DFT results

Q: What does DFT (r2SCAN) give for Zr5Au4Al (P4/mmm, #123)?
A: The modulus of hydrostatic compression is 114 GPa.

Q: What does DFT (r2SCAN) give for HoNi10Si2 (P4/nmm)?
A: The modulus of hydrostatic compression is 186 GPa.

Task: estimate the DFT (r2SCAN) result for CaLa5Ag4 (P4/mmm, #123).
Answer: modulus of hydrostatic compression 39.3 GPa

Q: What does DFT (r2SCAN) give for WNiIr2 (I4/mmm, #139)?
A: The modulus of hydrostatic compression is 333 GPa.